## (001)-oriented Ru5V4Mg surface (space group P4/mmm, tetragonal)
the study of adsorption in HSE06 (starting from r²SCAN's structures) results
energy of oxygen adsorption with the Heyd–Scuseria–Ernzerhof (HSE06) functional: -1.307 eV

## ZnIn2Te4 (space group I-4), (001) surface
the study of adsorption in HSE06 (starting from r²SCAN+rVV10's structures) results
energy of oxygen adsorption with the Heyd–Scuseria–Ernzerhof (HSE06) functional: 2.00 eV
energy of sulfur adsorption with the Heyd–Scuseria–Ernzerhof (HSE06) functional: 0.68 eV
E_ads(O) − E_ads(S) (HSE06): 1.32 eV